DFT results

crystal, symmetry, method, exfoliation energy without layer relaxation [meV/Å²], centre-to-centre layer separation in the crystal [Å], shortest interlayer contact [Å]
Na₂HPO₃·5H₂O, Pmn2₁, r2SCAN+rVV10, 64.4, 6.40, 1.81
SnI2, C2/m, r2SCAN+rVV10, 24.9, 5.86, 3.72